Computed values

r2SCAN+U run on Cs3Mo4O4(PO4)3 (space group P1) finished: effective density of valence states at 300 K = 1.7e+20 per cm³, distance to the next valence band of its spin = 0.01 eV, distance to the valence top of the other spin = 0.31 eV
r2SCAN+U run on Mn2O3 (space group Pbca) finished: effective density of valence states at 300 K = 1.1e+20 per cm³, distance to the next valence band of its spin = 0.00 eV, distance to the valence top of the other spin = 2.40 eV
r2SCAN+U run on F6MoSn (space group C2/m) finished: effective density of valence states at 300 K = 7.6e+19 per cm³, distance to the next valence band of its spin = 0.32 eV, distance to the valence top of the other spin = 0.62 eV
r2SCAN+U+rVV10 run on Cl8FeMg3 (space group C2/m) finished: effective density of valence states at 300 K = 1.3e+21 per cm³, distance to the next valence band of its spin = 0.43 eV
DFT (r2SCAN) run on AmO9Ra3Sc2 (space group P-3m1) finished: effective density of valence states at 300 K = 6.2e+19 per cm³, distance to the next valence band of its spin = 0.09 eV, distance to the valence top of the other spin = 0.31 eV
r2SCAN+U run on Ag2Cl8TlU (space group P-1) finished: effective density of valence states at 300 K = 2.4e+20 per cm³, distance to the next valence band of its spin = 0.52 eV, distance to the valence top of the other spin = 0.02 eV
DFT (r2SCAN) run on Au2CuF8 (space group P21/c) finished: effective density of valence states at 300 K = 5.1e+20 per cm³, distance to the next valence band of its spin = 0.00 eV, distance to the valence top of the other spin = 0.62 eV
r2SCAN+U run on FeO6PoSr (space group C2) finished: effective density of valence states at 300 K = 4.7e+20 per cm³, distance to the next valence band of its spin = 0.79 eV, distance to the valence top of the other spin = 0.72 eV
r2SCAN+U run on Co2Cs2O6Pa (space group P21/m) finished: effective density of valence states at 300 K = 3e+20 per cm³, distance to the next valence band of its spin = 0.04 eV, distance to the valence top of the other spin = 0.29 eV
r2SCAN+U run on spinel CdCr2O4 (space group Fd-3m) finished: effective density of valence states at 300 K = 1e+21 per cm³, distance to the next valence band of its spin = 0.00 eV, distance to the valence top of the other spin = 1.23 eV
r2SCAN+rVV10 run on Cl6CsNbRb (space group P-31c) finished: effective density of valence states at 300 K = 1.8e+20 per cm³, distance to the next valence band of its spin = 0.00 eV, distance to the valence top of the other spin = 2.47 eV
DFT (r2SCAN) run on Rb2PuO3 (space group C2/m) finished: effective density of valence states at 300 K = 6.1e+20 per cm³, distance to the next valence band of its spin = 0.07 eV, distance to the valence top of the other spin = 1.79 eV
r2SCAN+rVV10 run on CsNa2GdBr6 (space group R3) finished: effective density of valence states at 300 K = 1e+21 per cm³, distance to the next valence band of its spin = 0.00 eV, distance to the valence top of the other spin = 0.02 eV
r2SCAN+rVV10 run on C8H8Cl2CoN2S2 (space group C2/c) finished: effective density of valence states at 300 K = 2.2e+20 per cm³, distance to the next valence band of its spin = 0.00 eV, distance to the valence top of the other spin = 0.39 eV
r2SCAN+U run on Cd2Fe3O8 (space group C2) finished: effective density of valence states at 300 K = 3.6e+20 per cm³, distance to the next valence band of its spin = 0.43 eV, distance to the valence top of the other spin = 0.02 eV
r2SCAN+U+rVV10 run on Cl6KMnPb (space group C2/c) finished: effective density of valence states at 300 K = 8.7e+19 per cm³, distance to the next valence band of its spin = 0.00 eV, distance to the valence top of the other spin = 0.20 eV